{"formula": "Ga2PdSr", "sg": "Cmcm", "xc": "DFT (r2SCAN)", "shear modulus [GPa]": 24.4, "Young's modulus [GPa]": 64.0, "Poisson ratio": 0.31, "density [g/cm³]": 6.36, "hydrostatic bulk modulus [GPa]": 54.4, "universal anisotropy index": 0.92}
{"formula": "BiC2Hf4Zn", "sg": "P-6m2", "xc": "DFT (r2SCAN)", "shear modulus [GPa]": 74.6, "Young's modulus [GPa]": 188, "Poisson ratio": 0.26, "density [g/cm³]": 12.2, "hydrostatic bulk modulus [GPa]": 131, "universal anisotropy index": 0.13}
{"formula": "AlLi7Nb2O10", "sg": "P-1", "xc": "DFT (r2SCAN)", "depth of the self-trapped electron's level [eV]": 1.92, "electron self-trapping energy [eV]": 0.80, "depth of the level of an electron self-trapped on Nb [eV]": 1.92}
{"formula": "TeO2", "sg": "C2/c", "xc": "r²SCAN+rVV10", "percent change of axes for 1 percent of volume (a)": 0.11, "percent change of axes for 1 percent of volume (b)": 0.80, "percent change of axes for 1 percent of volume (c)": 0.07}
{"formula": "CoCuF6Mg", "sg": "C2/c", "xc": "r²SCAN+U", "hole mass (at 7° from [101]) [m_e]": 7.1, "hole mass (along b) [m_e]": 9.4, "hole mass (at 23° from [10−1]) [m_e]": 34}
{"formula": "La2ScSnC", "sg": "P4/mmm", "xc": "DFT (r2SCAN)", "reflectance (450 nm) [%]": 41, "reflectance (550 nm) [%]": 45, "reflectance (633 nm) [%]": 45, "reflectance (650 nm) [%]": 44}
{"formula": "CaIrSn5", "sg": "P4/mmm", "xc": "DFT (r2SCAN)", "bulk modulus [GPa]": 70}
{"formula": "C6H15N3O7", "sg": "P21", "case": "at 1 GPa", "xc": "HISS", "calculated smallest direct gap [eV]": 6.267}
{"formula": "ClNaO6Ra2", "sg": "Fm-3m", "xc": "DFT (r2SCAN)", "density [g/cm³]": 7.231, "mean distance to the nearest neighbour [Å]": 2.020, "lattice constant a [Å]": 8.228, "mean distance from the Cl site to its 6 nearest neighbours [Å]": 1.704}
{"formula": "amorphous Si30Te70 oxide", "xc": "r²SCAN+rVV10", "remark": "a learned potential made the glass", "mean Born charge (O) [e]": -2.07, "mean Born charge (Si) [e]": 3.72, "mean Born charge (Te) [e]": 4.29}
{"formula": "Ag2AuO6Pd3", "sg": "P2/m", "xc": "DFT (PBEsol)", "density of states within about 0.4 eV of the Fermi level [states/eV per atom]": 0.356}
{"formula": "silicon zirconium lanthanum oxynitride glass (Si0.66Zr0.19La0.15O1.497N0.285)", "xc": "r²SCAN+rVV10", "remark": "a learned potential made the glass", "Cahill-Pohl minimum thermal conductivity at 300 K [W/(m K)]": 1.0, "Cahill-Pohl minimum thermal conductivity at high temperature [W/(m K)]": 1.1, "longitudinal speed of sound [km/s]": 5.56, "transverse speed of sound [km/s]": 3.04}
{"formula": "Dion–Jacobson layered perovskite Ba2CsO10Ta3", "case": "tantalum vacancy (V_Ta), site 1d at 0.5 0.5 0.5", "xc": "r²SCAN with HSE06 band edges", "transition level above valence band (-1/-4) [eV]": 1.37, "transition level below conduction band (-1/-4) [eV]": 2.01, "transition level above valence band (-4/-5) [eV]": 1.60, "transition level below conduction band (-4/-5) [eV]": 1.78}
{"formula": "orthorhombic Ba3GeO(010)/hexagonal TlInS2(10-10) junction", "xc": "r²SCAN+rVV10", "work of separation [J/m²]": 1.06, "shortest distance across [Å]": 2.34}
{"formula": "Ni7Si3", "sg": "C2/m", "xc": "DFT (r2SCAN)", "plasma frequency [eV]": 3.78, "rms Fermi velocity [×10⁵ m/s]": 3.34, "resistivity times mean free path [×10⁻¹⁶ Ω m²]": 12.6, "lowest plasma frequency [eV]": 3.15, "highest plasma frequency [eV]": 4.36, "resistivity times mean free path along best axis [×10⁻¹⁶ Ω m²]": 10.3}
{"formula": "AgF6Na2Tl", "sg": "R3", "case": "neutral thallium-on-sodium antisite defect (Tl_Na) (site 2 of 2), 30-atom cell, from the pure elements", "xc": "r²SCAN+D3(BJ)-ATM", "defect formation energy [eV]": 2.28}